Compound & Space group & Case & Method & Remark & Result & measured \\
\hline
In$_4$AlP$_4$Sb & Imm2 & +1.5% [010] uniaxial strain & DFT (r2SCAN) & without LO-TO splitting & highest-frequency Γ mode without LO–TO splitting 388 1/cm & - \\
IrPd$_7$ & Fm-3m & neutral $\mathrm{V_{Pd}}$ center (next to 2 Ir and 10 Pd), in the iridium-rich limit, using a cell of 32 atoms & MACE-MPA-0 (machine-learned potential) & - & E$_f$ 1.4 eV & - \\
Mn7Sn(PO4)12 & P1 & - & r²SCAN+U & - & calculated energy gap for the semiconducting spin direction 2.15 eV & - \\
(0001) Sc$_2$Te$_2$Se surface & R-3m & - & r²SCAN+rVV10 & - & surface ionization energy 5.6 eV & - \\
Tl$_2$Ca$_3$O$_6$ & Pbam & - & DFT (r2SCAN) & - & DOS effective mass m$_d$* of the conduction band 0.35 m_0; N$_C$ (300 K) 5.2e+18 per cm³; energy separation between the two lowest conduction bands 0.68 eV; m$_h$* 1.4 m_0; hole DOS effective mass 1.7 m_0; valence-band effective DOS at 300 K 5.7e+19 per cm³ & - \\
Be$_2$SnSiAs$_4$ & I-4 & p-type conduction & HSE06 + SOC & - & highest power factor normalised by the relaxation time at 300 K with a Seebeck coefficient of magnitude no less than 100 microvolts per K 5.9 ×10¹⁰ W/(m K² s); highest power factor normalised by the relaxation time at 600 K with a Seebeck coefficient of magnitude no less than 100 microvolts per K 24 ×10¹⁰ W/(m K² s); highest power factor normalised by the relaxation time at 900 K with a Seebeck coefficient of magnitude no less than 100 microvolts per K 54 ×10¹⁰ W/(m K² s) & - \\
magnesium orthogermanate (Mg$_2$GeO$_4$) & Fd-3m & start: r²SCAN & GW (G0W0 from r²SCAN) & - & calculated band gap 6.5 eV & Mg2GeO4 (spinel, Fd-3m): optical gap 5.1 eV (film, spectroscopic ellipsometry) \\
HfCoNi$_4$ & F-43m & - & HISS & - & density of states within about 0.4 eV of the Fermi energy 0.345 states/eV per atom; spin polarisation in the vicinity of the Fermi level -19.25 %; maximum local spin moment 1.890 μ_B & - \\
TaMnIr2 & I4/mmm & - & DFT (r2SCAN) & - & d$_{NN}$(Mn–Ir) 2.72 Å; d$_{NN}$(Ta–Ir) 2.72 Å & - \\
La$_2$NHTe & I-4m2 & - & DFT (r2SCAN) & - & N NQCC (absolute value) 0.092 MHz; highest pure quadrupole resonance frequency of nitrogen 0.069 MHz; V$_{zz}$(H) 0.00 ×10²¹ V/m²; V$_{zz}$(Te) 3.89 ×10²¹ V/m²; Te-site field-gradient asymmetry parameter 0.00 & - \\
Bi$_{12}$WO$_{20}$ & I23 & - & DFT (r2SCAN) & - & ratio of the two largest principal plasma energies (smaller/larger) 1; total solar absorptance of a smooth, flat surface 81 %; T$_{vis}$ (daylight, 10 nm thick film) 91 %; −ε′/ε″ (633 nm) 0.00; reflectivity at 633 nm 9 %; reflectance contrast between polarisations at 633 nm 0 points & - \\
Rh$_2$IrInB & P4/mmm & - & DFT (r2SCAN) & - & calculated band gap 0.0 eV & - \\
CaFe$_4$O$_6$ & Cmcm & - & r²SCAN+U & - & average phonon frequency of the Ca atoms 230 1/cm; average phonon frequency of the Fe atoms 219 1/cm; average phonon frequency of the O atoms 395 1/cm & - \\
Sn2Ge2RuP4 & P1 & - & PET-MAD-S 1.6 (machine-learned potential) & - & transverse acoustic velocity v$_T$ in polycrystalline form 3.261 km s⁻¹; θ$_D$ from elastic constants 395.8 K & - \\
Al$_2$Sn(BO$_3$)$_2$F$_2$ & I4$_1$/amd & $\mathrm{Si_{B}}$ center, under the most favorable growth conditions for the defect & r²SCAN with HSE06 band edges & - & E$_{form}$ at the VBM (q = +1) 0.66 eV; E$_{form}$ at the VBM (q = 0) 3.00 eV; E$_{form}$ at the VBM (q = -1) 6.16 eV & - \\
Sr$_4$RhTaO$_8$ & Cmmm & $\mathrm{Rh_{Ta}}$ center & r²SCAN with HSE06 band edges & - & number of unpaired electrons (q = 0) 2; number of unpaired electrons (q = -1) 1; number of unpaired electrons (q = -2) 0.00; number of unpaired electrons (q = -3) 1 & - \\